First-principles data

orthorhombic aluminium oxychloride [Pca21, no. 29] (at 300 K) was studied in r2SCAN+rVV10, where its median group velocity of heat-carrying phonons along the direction of highest thermal conductivity equals 3.3 km s⁻¹ and its median relaxation time τ of the heat carriers in the direction of maximum thermal conductivity equals 2.5 ps.
trigonal CsFe(SeO4)2 [P-3m1, no. 164] was studied in HSE, where its calculated E_g^dir equals 3.63 eV.
Within r2SCAN with HSE06 band edges, Cl on O's site in In3PO4 [P63] (site 6c at 0.13 0.55 0.62, in the growth that favours it most) is found to have a ΔH_f (E_F = E_VBM + E_g/2) of 1.93 eV.
Within rVV10, a neutral missing bromine atom (VBr) (site 1 of 4) in orthorhombic technetium tribromide [Pmmn, no. 59] (32-atom cell) is found to have a density of electronic states g(E) within roughly 0.4 eV on either side of the Fermi level of 0.974 states/eV per atom.
Within r²SCAN, orthorhombic Ta5Sb [Cmmm, no. 65] is found to have an ε_2 at 3 eV excluding the intraband (Drude) term of 16 and an ε_2 at 5 eV excluding the intraband (Drude) term of 15.
monoclinic ordered LiAl0.5Ga0.5I4 [C2, no. 5] was studied in r²SCAN, where its average volume per atom equals 41.3 A^3/atom.
An oxygen divacancy (VO–VO) in cubic scandia was studied in HSE, where its (+4/+3) defect level above the top of the valence band equals 3.00 eV, its (+4/+3) defect level below the bottom of the conduction band equals 2.69 eV, its (+3/+2) defect level above the top of the valence band equals 3.16 eV, its (+3/+2) defect level below the bottom of the conduction band equals 2.53 eV, its (+2/+1) defect level above the top of the valence band equals 3.77 eV and its (+2/+1) defect level below the bottom of the conduction band equals 1.93 eV.
monoclinic HfMoO4 [C2/m, no. 12] (at 600 K) was studied in r2SCAN+U, where its cubic force at classical thermal amplitudes (% of harmonic) equals 20, its 4ph percentage of the scattering rate of heat-carrying modes equals 9 and its percentage of lattice thermal conductivity from wave-like tunnelling equals 4.
monoclinic SrLu5Al5SiO18 [P21, no. 4] was studied in r²SCAN, where its ρ equals 7.86 g/cc, its energy relative to competing phases equals 64 meV per atom and its cohesive energy equals 6.74 eV atom⁻¹.
Within r²SCAN, beta-Ga2O3 [C2/m] is found to have a conduction band edge slope dE_c/dT at 300 K with fixed lattice parameters of -0.22 meV/K, a conduction band edge shift due to zero-point motion in a fixed cell of -143 meV and a CBM renormalization at 300 K without thermal expansion of -178 meV.
Within r²SCAN, the (110) facet of chalcopyrite zinc silicon phosphide [I-42d, no. 122] (outermost layer ZnSiP2, subsurface ZnSiP2) is found to have a calculated forbidden gap width at the crystal surface of 1.00 eV.
US2O9 [P-1] was studied in r2SCAN+rVV10, where its lattice thermal conductivity κ_a at 300 K from r2SCAN BTE calculations equals 1.25 W m⁻¹ K⁻¹, its lattice thermal conductivity along the b axis at 300 K (BTE, r2SCAN) equals 1.27 W m⁻¹ K⁻¹, its r2SCAN BTE lattice thermal conductivity along c at 300 K equals 1.49 W m⁻¹ K⁻¹, its mean free path above which phonons carry half of the heat at 300 K (Boltzmann transport, r²SCAN) equals 14.4 nm, its isotropic average of the lattice thermal conductivity tensor at 300 K without isotopic disorder (phonon Boltzmann equation, r2SCAN meta-GGA) equals 1.34 W m⁻¹ K⁻¹ and its four-phonon contribution to the total scattering rate of heat-carrying phonons at 300 K (BTE, r2SCAN) equals 34.2 %.